At the r2SCAN with HSE06 band edges level, H at an interstitial site in cubic BaSnO3 shows a (0/+1) defect level above the top of the valence band of 2.50 eV and a (0/+1) defect level below the bottom of the conduction band of 0.01 eV. At the HSE06 level, a Cd atom occupying an Ag lattice site in K2Ag4S3 (space group C2/m, no. 12) (site 4i at 0.09 0 0.01) shows a (0/+1) defect level above the top of the valence band of 0.86 eV and a (0/+1) defect level below the bottom of the conduction band of 0.02 eV. According to r2SCAN with HSE06 band edges, interstitial As in InAl3As4 (space group P-43m) (remark: further charges may be stable) has a (−1/+1) defect level above the top of the valence band of 1.23 eV and a (−1/+1) defect level below the bottom of the conduction band of 0.95 eV. At the HSE06 level, C at an interstitial site in non-crystalline La2O3 (mean over sites) (remark: this method failed its lab check; a learned potential made the glass) shows a (0/+2) defect level above the top of the valence band of 3.65 eV, a (0/+2) defect level below the bottom of the conduction band of 1.14 eV, a (−3/−1) defect level above the top of the valence band of 3.47 eV, a (−3/−1) defect level below the bottom of the conduction band of 1.32 eV, a (−4/−2) defect level above the top of the valence band of 3.60 eV and a (−4/−2) defect level below the bottom of the conduction band of 1.19 eV. According to r2SCAN with HSE06 band edges, B vacancy in Ba8Al10O5(BO3)12 (space group P-1) (site 2i at 0.07 0.43 0.33) (remark: further charges may be stable) has a (−1/+1) defect level above the top of the valence band of 2.52 eV, a (−1/+1) defect level below the bottom of the conduction band of 3.72 eV, a (−2/−1) defect level above the top of the valence band of 3.20 eV, a (−2/−1) defect level below the bottom of the conduction band of 3.04 eV, a (−3/−2) defect level above the top of the valence band of 3.84 eV and a (−3/−2) defect level below the bottom of the conduction band of 2.41 eV. According to HSE06, a Ga atom occupying a Ge lattice site in Cs2GeCl6 (space group Fm-3m, no. 225) (remark: further charges may be stable) has a (−1/+1) defect level above the top of the valence band of 1.33 eV and a (−1/+1) defect level below the bottom of the conduction band of 2.14 eV. At the HSE06 level, Ca on Hf's site next to Y on Hf's site in monoclinic HfO2 (space group P21/c) (remark: the host may rearrange around Ca_Hf–Y_Hf(-1)) shows a (−3/−1) defect level above the top of the valence band of 1.65 eV and a (−3/−1) defect level below the bottom of the conduction band of 4.03 eV. At the DD-RSH-CAM level, a H vacancy in C10H12CdN4O4 (space group P-1, no. 2) (site 2i at 0.32 0.55 0.2) shows a (0/+1) defect level above the top of the valence band of 3.65 eV, a (0/+1) defect level below the bottom of the conduction band of 3.11 eV, a (−1/0) defect level above the top of the valence band of 3.97 eV and a (−1/0) defect level below the bottom of the conduction band of 2.79 eV. According to DD-RSH-CAM, O vacancy in high-pressure clinoenstatite (MgSiO3) (space group C2/c) (site 8f at 0.12 0.27 0.13) (remark: further charges may be stable) has a (0/+2) defect level above the top of the valence band of 4.77 eV and a (0/+2) defect level below the bottom of the conduction band of 4.22 eV. At the HSE06 level, a Sb vacancy in ordered In0.5Al0.5Sb (space group R3m, no. 160) (site 3a at 0 0 0.62) (remark: further charges may be stable) shows a (0/+1) defect level above the top of the valence band of 0.36 eV, a (0/+1) defect level below the bottom of the conduction band of 0.80 eV, a (−1/0) defect level above the top of the valence band of 0.51 eV, a (−1/0) defect level below the bottom of the conduction band of 0.65 eV, a (−3/−1) defect level above the top of the valence band of 1.10 eV and a (−3/−1) defect level below the bottom of the conduction band of 0.06 eV. According to HSE06, a H vacancy in C4H2Cl2N4O2 (space group C2/c, no. 15) (site 8f at 0.1 0.07 0.01) has a (0/+1) defect level above the top of the valence band of 2.07 eV, a (0/+1) defect level below the bottom of the conduction band of 1.43 eV, a (−1/0) defect level above the top of the valence band of 2.11 eV and a (−1/0) defect level below the bottom of the conduction band of 1.39 eV. At the r2SCAN with HSE06 band edges level, a Mg atom occupying a La lattice site in La3AgSiS7 (space group P6_3, no. 173) (remark: further charges may be stable) shows a (−1/+1) defect level above the top of the valence band of 0.62 eV and a (−1/+1) defect level below the bottom of the conduction band of 2.18 eV. According to HSE06, Ce on Ge's site in beta-Ge3N4 (space group P63/m) has a (0/+1) defect level above the top of the valence band of 0.36 eV, a (0/+1) defect level below the bottom of the conduction band of 3.34 eV, a (−1/0) defect level above the top of the valence band of 3.10 eV and a (−1/0) defect level below the bottom of the conduction band of 0.60 eV. According to r2SCAN with HSE06 band edges, Ce on Sr's site in tetragonal SrHfO3 (space group I4/mcm) (remark: The perfect crystal gains by a distortion that a defect or a carrier set off in another calculation, so it is probably unstable at 0 K, and these numbers are for the undistorted form) has a (+1/+2) defect level above the top of the valence band of 2.26 eV, a (+1/+2) defect level below the bottom of the conduction band of 3.47 eV, a (0/+1) defect level above the top of the valence band of 5.28 eV and a (0/+1) defect level below the bottom of the conduction band of 0.45 eV. At the r2SCAN with HSE06 band edges level, a Ni atom occupying a Ta lattice site in double perovskite Sr2YTaO6 (remark: further charges may be stable) shows a (−1/0) defect level above the top of the valence band of 1.17 eV, a (−1/0) defect level below the bottom of the conduction band of 4.30 eV, a (−2/−1) defect level above the top of the valence band of 2.96 eV and a (−2/−1) defect level below the bottom of the conduction band of 2.52 eV. At the HSE06 level, a F atom occupying an O lattice site in CaSc2O4 (space group Cmcm, no. 63) (site 4c at 0 0.45 0.25) (remark: further charges may be stable) shows a (0/+1) defect level above the top of the valence band of 4.46 eV and a (0/+1) defect level below the bottom of the conduction band of 0.03 eV. At the HSE06 level, a Fe atom occupying a Zn lattice site in NaZnP (space group P4/nmm, no. 129) shows a (0/+1) defect level above the top of the valence band of 0.18 eV, a (0/+1) defect level below the bottom of the conduction band of 1.59 eV, a (−1/0) defect level above the top of the valence band of 1.36 eV and a (−1/0) defect level below the bottom of the conduction band of 0.41 eV. According to r2SCAN+rVV10 with HSE06 band edges, a N atom occupying a Se lattice site in ordered ZnTe0.5Se0.5 (space group P3m1, no. 156) has a (−1/0) defect level above the top of the valence band of 0.08 eV and a (−1/0) defect level below the bottom of the conduction band of 1.42 eV. According to HSE06, a Fe atom occupying a Cu lattice site in CuGaSeS (space group I2_12_12_1, no. 24) has a (0/+1) defect level above the top of the valence band of 1.23 eV and a (0/+1) defect level below the bottom of the conduction band of 0.51 eV. According to HSE06, an O-on-F antisite defect in Ba2ScO3F (space group I4mm, no. 107) (remark: further charges may be stable) has a (−1/0) defect level above the top of the valence band of 0.71 eV and a (−1/0) defect level below the bottom of the conduction band of 4.33 eV. At the HSE06 level, the Zn-S pair (Zn(Al)–S(N)) in w-AlN (remark: at or just beyond a band edge in HSE06) shows a (−1/0) defect level above the top of the valence band of 5.71 eV and a (−1/0) defect level below the bottom of the conduction band of -0.11 eV. According to HSE06, a vanadium atom occupying a Pb lattice site in alpha-PbO (space group P4/nmm, no. 129) has a (+1/+2) defect level above the top of the valence band of 0.47 eV, a (+1/+2) defect level below the bottom of the conduction band of 1.49 eV, a (0/+1) defect level above the top of the valence band of 1.66 eV and a (0/+1) defect level below the bottom of the conduction band of 0.30 eV. According to r2SCAN with HSE06 band edges, a N atom occupying an O lattice site in Zn2As2O7 (space group C2/c, no. 15) (site 8f at 0.13 0.5 0.77) has a (−1/0) defect level above the top of the valence band of 1.84 eV and a (−1/0) defect level below the bottom of the conduction band of 2.35 eV. According to HSE06, the Ta-La pair (Ta(Hf)–La(Hf)) in ordered Hf0.5Zr0.5O2 (space group Pc, no. 7) (an ordered alloy) (remark: some electrons of La_Hf–Ta_Hf(-3) may be the host's own) has a (−3/−2) defect level above the top of the valence band of 5.18 eV and a (−3/−2) defect level below the bottom of the conduction band of 0.40 eV.